Calculated properties

r2SCAN+U run on orthorhombic Li2NiCl4 in Cmmm finished: cell volume (Z = 2) = 261.8 Å³